DFT results

Q: What does r2SCAN with HSE06 band edges give for Sn on La's site in La2SnS5 (Pbam) (in the growth that favours it most)?
A: The formation energy with Fermi level at valence band top (charge -1) is 1.32 eV.

Task: estimate the r2SCAN with HSE06 band edges result for interstitial V in V2O3(SeO4)2 (C2/c) (in equilibrium with the phases into which the crystal would decompose).
Answer: formation energy with Fermi level at valence band top (charge +3) -2.41 eV, formation energy with Fermi level at valence band top (charge +2) -0.33 eV, formation energy with Fermi level at valence band top (charge +1) 0.96 eV, formation energy with Fermi level at valence band top (charge 0) 3.61 eV and formation energy with Fermi level at valence band top (charge -1) 6.94 eV